| crystal | symmetry | system | theory | remark | result |
|---|---|---|---|---|---|
| AgAlP2Se6 | C2 | - | r2SCAN and r2SCAN+rVV10 | - | max. polar LO freq. 481 cm⁻¹ |
| Im-3m V(100) on I41md NbAs(001) | - | - | r2SCAN+rVV10 | - | shortest film–substrate distance 2.47 Å |
| Ba3ZrV2O9 | C2 | - | r2SCAN+U | - | electric field gradient V_zz at Zr -3.28 ×10²¹ V/m²; Zr quadrupolar asymmetry parameter η_Q 0.47; magnitude of C_Q(Zr) 14.0 MHz; highest NQR transition frequency for Zr 4.03 MHz; electric field gradient V_zz at V -2.82 ×10²¹ V/m²; V quadrupolar asymmetry parameter η_Q 0.26 |
| antimony(V) fluoride | C2/c | (110) face, F termination above F, F, F and F, from the bulk band edges | DFT-HSE06 | - | valence band maximum below the vacuum level 12.1 eV |
| CaClI | C2/m | - | r2SCAN+rVV10 | - | volume per atom 34 Å3/atom |
| La8NiAu2 | C2/m | - | DFT-r2SCAN | - | N_5d(E_F) of La in states/(eV·La atom) 0.84; N_4f(E_F) of La in states/(eV·La atom) 0.11; N_3d(E_F) of Ni in states/(eV·Ni atom) 0.46; N_5d(E_F) of Au in states/(eV·Au atom) 0.060 |
| CaFe2O4-type BaDy2O4 | - | at a temperature of 300 K | DFT-r2SCAN | - | 50% thermal conductivity accumulation frequency at 100 nm grain size 78 cm⁻¹; 90% thermal conductivity accumulation frequency at 100 nm grain size 147 cm⁻¹ |
| Tl2HgSnSe4 | I-42m | - | r2SCAN+rVV10 | - | isochoric specific heat capacity (298 K) 0.186 kJ/(kg K) |
| MgMn6GaGe5 | Cm | - | DFT-r2SCAN | - | elastic modulus c11 150 GPa; elastic modulus c12 21.6 GPa; elastic modulus c13 51.4 GPa; elastic modulus c22 127 GPa; elastic modulus c23 48.4 GPa; elastic modulus c33 216 GPa |
| NaPb2IrO6 | R3 | - | DFT-HSE06 | - | calculated band gap E_g 0.3 eV |
| InAl4As4Sb | Imm2 | - | DFT (LDA) | doubtful: it includes the strain energy of another functional's geometry | formation energy from the elements -0.4 eV per atom |
| tantalum oxide phosphate | Pnma | conduction electrons | HSE06 + SOC | - | (S²σ/τ)_max at room temperature 24 ×10¹⁰ W/(m K² s); (S²σ/τ)_max at T = 600 K 38 ×10¹⁰ W/(m K² s); (S²σ/τ)_max at T = 900 K 44 ×10¹⁰ W/(m K² s) |